Cs$_{2}$InSbCl$_{6}$ (Fm$\bar{3}$m), (111)-oriented surface | r²SCAN | valence band maximum below the vacuum level 4.69 eV